Calculated properties

Compound, Space group, Theory, Result
Hf6ON2, P-31m, DFT (r2SCAN), degree of elongation of the equilibrium particle shape 1.09; flatness of the Wulff polyhedron 1; surface area fraction of the dominant form on the equilibrium crystal shape 50 %; average surface energy of the equilibrium crystal shape 1.94 J/m^2; formation energy of a 5 nm nanoparticle -1.279 eV per atom; Wadell sphericity of the Wulff polyhedron 0.94
Ta-Os-Pt compound Ta₆OsPt, Pm-3, DFT (r2SCAN), degree of elongation of the equilibrium particle shape 1; flatness of the Wulff polyhedron 1; average surface energy of the equilibrium crystal shape 3.10 J/m^2; formation energy of a 5 nm nanoparticle -0.038 eV per atom; Wadell sphericity of the Wulff polyhedron 0.98